{"formula": "Ta3Mo3N4", "sg": "Amm2", "xc": "PBEsol", "unit cell volume [Å³]": 227.8, "number of formula units Z": 2}
{"formula": "lithium vanadium cobalt sulfide Li2VCoS4", "sg": "C2/m", "xc": "PBEsol", "unit cell volume [Å³]": 231.1, "number of atoms in the cell": 16}
{"formula": "zirconium selenide ZrSe2", "sg": "Fm-3m", "xc": "LDA", "volume of the conventional unit cell (Z = 4) [Å³]": 272.8, "volume per atom [Å³]": 22.73}
{"formula": "tantalum niobium nitride Ta2NbN3", "sg": "P-62m", "xc": "MACE-MPA-0 (machine-learned potential)", "cell volume V [Å³]": 67.25, "number of atoms in the cell": 6}
{"formula": "BaAl2NbO6", "sg": "R32", "xc": "MACE-MPA-0 (machine-learned potential)", "unit cell volume (hexagonal axes) [Å³]": 339.8, "number of atoms in the cell": 30, "volume per atom [Å³]": 11.33}
{"formula": "zirconium molybdenum nitride ZrMoN2", "sg": "P-6m2", "xc": "PBE", "volume of the unit cell (Z = 1) [Å³]": 51.70}
{"formula": "K2ZnI4", "sg": "P21/m", "xc": "r2SCAN+rVV10", "unit cell volume (14 atoms) [Å³]": 558.5}
{"formula": "CuC2N2Te2", "sg": "P-1", "xc": "r2SCAN+D3(BJ)", "unit-cell volume (Z = 1) [Å³]": 143.7}
{"formula": "YScGe", "sg": "I4/mmm", "xc": "r²SCAN", "cell volume (Z = 4) [Å³]": 279.0}
{"formula": "mercury tantalum oxide HgTa2O6", "sg": "Pbcn", "xc": "r2SCAN+rVV10", "unit-cell volume (Z = 4) [Å³]": 456.1}
{"formula": "tantalum molybdenum carbide Ta4MoC5", "sg": "I4/m", "xc": "r²SCAN", "cell volume V [Å³]": 219.6, "number of atoms in the cell": 20}
{"formula": "CrFe2Rh3 intermetallic", "sg": "Cmmm", "xc": "r²SCAN", "unit cell volume [Å³]": 326.6, "number of atoms in the cell": 24}
{"formula": "Nb2O2F3", "sg": "C2/c", "xc": "r2SCAN+rVV10", "unit cell volume (28 atoms) [Å³]": 356.7, "volume per atom [Å³]": 12.74}
{"formula": "La4NiZr2N7", "sg": "Immm", "xc": "r²SCAN", "cell volume V (28 atoms) [Å³]": 464.8, "volume per atom [Å³]": 16.60}
{"formula": "Zn2SnGeAs4", "sg": "I-4", "xc": "HSEsol", "conventional cell volume (16 atoms) [Å³]": 373.8}
{"formula": "cesium barium chloride CsBaCl3", "sg": "Imma", "xc": "r2SCAN+rVV10", "volume of the conventional unit cell [Å³]": 786.6, "number of formula units Z": 4}
{"formula": "L10 NiFe", "sg": "P4/mmm", "xc": "EAM (force field)", "conventional cell volume (Z = 1) [Å³]": 20.64}
{"formula": "FeSb2O4", "sg": "P42/mbc", "xc": "PBE+U", "cell volume [Å³]": 467.3, "number of atoms in the cell": 28}
{"formula": "RuCuAl3", "sg": "I4mm", "xc": "PBEsol", "unit cell volume [Å³]": 135.1, "number of formula units Z": 2, "volume per atom [Å³]": 13.51}
{"formula": "BaMg4Ga intermetallic", "sg": "Pmma", "xc": "r²SCAN", "unit-cell volume (Z = 2) [Å³]": 327.7}
{"formula": "Mg5HgSSe5", "sg": "R3", "xc": "PBEsol", "cell volume (hexagonal axes, Z = 3) [Å³]": 932.7}
{"formula": "Zr5HgZn4", "sg": "R-3m", "xc": "r²SCAN", "volume of the unit cell (hexagonal axes) [Å³]": 571.5, "number of atoms in the cell": 30}
{"formula": "NaBa4Sb3O12", "sg": "Im-3m", "xc": "r²SCAN", "unit-cell volume (Z = 2) [Å³]": 572.0}
{"formula": "Hg6As3PCl4", "sg": "P1", "xc": "r2SCAN+D3(BJ)", "unit-cell volume (14 atoms) [Å³]": 394.4}